Computed values

| Formula | Symmetry | Functional | Density-of-states mass of the electrons in HSE06 [mₑ] |
|---|---|---|---|
| BiInO3 | Pna21 | HSE06 with spin-orbit coupling where it matters, at 300 K | 3.41 |